First-principles data

1. KSb5S8 (Pc, No. 7): r²SCAN+rVV10 shifted to the HSE06 gap refractive index at 589 nm at 19° to the c axis 3.11, index of refraction for b-polarized light (589 nm) 3.58, real part of the refractive index at 589 nm with the electric field 60° off the a axis 3.75
2. C7H6ClN5 (P21/c, No. 14): r²SCAN+rVV10 shifted to the HSE06 gap real part of the refractive index at 589 nm with the electric field 50° off the a axis 1.63, index of refraction for b-polarized light (589 nm) 1.89, refractive index at 589 nm at 27° to the c axis 1.93
3. Y2H2IBr3 (P3m1, No. 156): r²SCAN+rVV10 shifted to the HSE06 gap ordinary index no at 589 nm (E ⊥ c) 2.25, c-axis refractive index at 589 nm 2.17
4. Ge2S3 (Pnma, No. 62): r²SCAN+rVV10 shifted to the HSE06 gap refractive index n along [100] at λ = 589 nm 3.29, index of refraction for b-polarized light (589 nm) 3.43, c-axis refractive index at 589 nm 3.38 [experiment: Ge2S3 (amorphous): refractive index 2.3, refractive index 2.3 (glass)]
5. calcium hafnium oxide (R-3, No. 148): r²SCAN shifted to the HSE06 gap ordinary index no at 589 nm (E ⊥ c) 1.94, c-axis refractive index at 589 nm 1.88
6. CrKP2Se7 (C2, No. 5): r²SCAN+rVV10 shifted to the HSE06 gap refractive index (589 nm, nearly ⊥ ab plane) 2.67, index of refraction for b-polarized light (589 nm) 2.92, real part of the refractive index at 589 nm with the electric field 4° off the a axis 3.04
7. C18H16B2F8N4 (P-1): r²SCAN+rVV10 shifted to the HSE06 gap 589 nm refractive index along an indicatrix axis inclined at 29° to b 1.50, refractive index at 589 nm at 50° to the c axis 1.88, real part of the refractive index at 589 nm with the electric field 24° off the a axis 2.51
8. InYCl4 (C2/c, No. 15): r²SCAN+rVV10 shifted to the HSE06 gap refractive index (589 nm, nearly ⊥ ab plane) 1.96, index of refraction for b-polarized light (589 nm) 1.97, real part of the refractive index at 589 nm with the electric field 8° off the a axis 2.01
9. C3H9AlCl2OSi (P21/c, No. 14): r²SCAN+rVV10 shifted to the HSE06 gap refractive index at 589 nm at 26° to the c axis 1.56, index of refraction for b-polarized light (589 nm) 1.56, real part of the refractive index at 589 nm with the electric field 10° off the a axis 1.58
10. TaNa3Se2S2 (Fmm2, No. 42): r²SCAN+rVV10 shifted to the HSE06 gap refractive index n along [100] at λ = 589 nm 2.47, index of refraction for b-polarized light (589 nm) 2.54, c-axis refractive index at 589 nm 2.45
11. magnesium metaphosphate (C2/c, No. 15): r²SCAN shifted to the HSE06 gap refractive index at 589 nm at 6° to the c axis 1.59, principal refractive index at 589 nm (axis close to the bc-plane normal) 1.61, index of refraction for b-polarized light (589 nm) 1.61 [experiment: MgP2O6 (amorphous): refractive index 1.4974 (at 546.1 nm)]
12. ZnInGaSe2S2 (P1): r²SCAN shifted to the HSE06 gap real part of the refractive index at 589 nm with the electric field 33° off the a axis 2.59, 589 nm refractive index along an indicatrix axis inclined at 54° to b 2.61, refractive index at 589 nm at 38° to the c axis 2.63
13. BeCuP (P4/nmm, No. 129): r²SCAN shifted to the HSE06 gap ordinary index no at 589 nm (E ⊥ c) 4.21, c-axis refractive index at 589 nm 4.07
14. scandium monosilicate (I41/amd, No. 141): r²SCAN shifted to the HSE06 gap ordinary index no at 589 nm (E ⊥ c) 1.85, c-axis refractive index at 589 nm 1.79 [experiment: Sc2SiO5 (monoclinic C2/c): refractive index 1.82 (single crystal, least principal value)]
15. C14H6CuN7 (C2221, No. 20): r²SCAN+rVV10 shifted to the HSE06 gap refractive index n along [100] at λ = 589 nm 1.91, index of refraction for b-polarized light (589 nm) 1.97, c-axis refractive index at 589 nm 1.85
16. NiAu2(CN)8·8H2O (P-1): r²SCAN+rVV10 shifted to the HSE06 gap real part of the refractive index at 589 nm with the electric field 11° off the a axis 1.50, 589 nm refractive index along an indicatrix axis inclined at 18° to b 1.66, refractive index at 589 nm at 31° to the c axis 1.71